DFT results

CaMg2PdPt (Cmcm, orthorhombic) was studied in r2SCAN+SOC (remark: doubtful: it includes the strain energy of another functional's geometry), where its mixing energy relative to CaMg2Pt2 and CaMg2Pd2 in the I4/mmm structure equals -1.303 meV/atom.